Calculated properties

Formula & Space group & Functional & Distance to the convex hull [meV/atom] & Cohesive energy Ec [eV/atom] & Mass density [g/cm³] & SOC-corrected formation energy [eV/atom] \\
\hline
Zn₃SrTl₄F₁₂ & Im3̄m & DFT-r2SCAN & 38 & 3.80 & 7.13 & -2.509 \\